Computed values

formula	symmetry	functional	remark	result
NiBBi	No. 11	r²SCAN+rVV10	-	unit cell volume (78 atoms) 1253 Å³
AlGaTe3	No. 11	LDA	-	unit cell volume (10 atoms) 304.8 Å³
ThCoBi	No. 216	r²SCAN+rVV10	-	unit cell volume (Z = 4) 283.8 Å³; volume per atom 23.65 Å³
FePt2Ni	No. 12	GGA-PBE	-	unit cell volume (8 atoms) 110.0 Å³; volume per atom 13.75 Å³
Ag2MgSiTe4	No. 121	r²SCAN+rVV10	-	unit cell volume 493.1 Å³; number of formula units Z 2; volume per atom 30.82 Å³
BaMg2P2O8	No. 147	mBEEF	-	unit cell volume 199.5 Å³; number of atoms in the cell 13
Rh3Cu	No. 139	PET-OMat-S (machine-learned potential)	-	unit cell volume (16 atoms) 217.9 Å³
TlNaTiF6	No. 216	GGA-PBE	-	unit cell volume 619.3 Å³; number of formula units Z 4
Nb3IrB3	No. 63	GGA-PBE	-	unit cell volume 335.2 Å³; number of atoms in the cell 28; volume per atom 11.97 Å³
Ta5TiN6	Imm2	LAK	-	unit cell volume (Z = 2) 277.2 Å³
NaCN4H3O	No. 51	PET-MAD-S 1.6+D3(BJ) (machine-learned potential)	-	unit cell volume 201.8 Å³; number of atoms in the cell 20
Ag2Mg2In2TeSe5	No. 1	r²SCAN	-	unit cell volume 342.7 Å³; number of formula units Z 1
CrOCl	No. 59	rev-vdW-DF2	-	unit cell volume 94.54 Å³; number of formula units Z 2
W2Ir3Ru3	No. 164	HSE12s+SOC	-	unit cell volume 222.5 Å³; number of atoms in the cell 16
PbThOS2	P4/nmm	r²SCAN+rVV10	-	unit cell volume 210.0 Å³; number of formula units Z 2
MgS5	P42	HSE06	-	unit cell volume 530.2 Å³; number of formula units Z 2
Re3B	No. 63	RPBE	-	unit cell volume (Z = 4) 202.4 Å³; volume per atom 12.65 Å³
Al2NP	R3m	LDA	-	unit cell volume (hexagonal axes, 12 atoms) 175.7 Å³; volume per atom 14.64 Å³
ordered Ga0.5Al0.5	No. 39	MACE-MPA-0 (machine-learned potential)	-	unit cell volume (8 atoms) 158.3 Å³; volume per atom 19.79 Å³
TiNiSi2	No. 129	PET-OMAD-S (machine-learned potential)	-	unit cell volume (8 atoms) 104.3 Å³
marcasite FeTe2	-	GGA-PBE	-	unit cell volume (Z = 2) 127.5 Å³
Si5C3	No. 215	non-SCC DFTB (tight binding)	-	unit cell volume (Z = 1) 120.3 Å³
FeGa4	Im-3m	MS2	doubtful	unit cell volume 164.7 Å³; number of formula units Z 2
C10H16Cl4CuN2	No. 1	r²SCAN+rVV10	-	unit cell volume (Z = 2) 715.4 Å³
Al2Cu	No. 123	MACE-MPA-0 (machine-learned potential)	-	unit cell volume (Z = 1) 49.86 Å³; volume per atom 16.62 Å³
BiAs	No. 160	BLYP	doubtful: it relaxed to a cell whose proportions differ from the given one's by over 8%	unit cell volume (hexagonal axes) 203.7 Å³; number of formula units Z 3; volume per atom 33.95 Å³
Sc3AsS	No. 11	GGA-PBEsol	-	unit cell volume (Z = 2) 196.6 Å³
LaYGa2O6	P4/mmm	PET-OMat-S (machine-learned potential)	-	unit cell volume (Z = 1) 116.4 Å³; volume per atom 11.64 Å³
AgInAt4	No. 82	LDA	-	unit cell volume 491.3 Å³; number of formula units Z 2; volume per atom 40.94 Å³
MoI2	No. 64	PET-OMat (a learned potential that was trained on PBE), at its own relaxed structure and not DFT's	-	unit cell volume (Z = 24) 2913 Å³
W2MoO9	No. 65	PET-MAD-S 1.6 (machine-learned potential)	-	unit cell volume (Z = 2) 357.5 Å³
Cd4SnSe5	No. 166	GGA-PBEsol	-	unit cell volume (hexagonal axes, 30 atoms) 692.1 Å³